Computed values

tetragonal Pb2SSe (#122) by PBEsol -> unit-cell volume 591.0 Å³, number of formula units Z 4
trigonal magnesium tin bromide MgSn2Br6 (#162) by PET-OMat-S+D3(BJ) (machine-learned potential) -> unit-cell volume 279.7 Å³, number of formula units Z 1